First-principles data

compound & symmetry & method & volume of the conventional unit cell (Z = 2) [Å³] & volume per atom [Å³] \\
\hline
AlB5N3P3 & Amm2 & rev-vdW-DF2 & 293.3 & 12.22 \\